Crystal  Space group  Case  Theory  Total energy per atom referenced to zero strain [meV per atom]  Average in-plane stress (tensile positive) [GPa]
tetragonal beryllium oxide  P4$_{2}$/mnm, No. 136  (110) in-plane biaxial strain of +3%  r2SCAN+D3(BJ)  19.18  13.97
Ga2Te3  I41md  +1.5% biaxial strain in the (001) plane, other dimensions held  LDA  2.897  0.947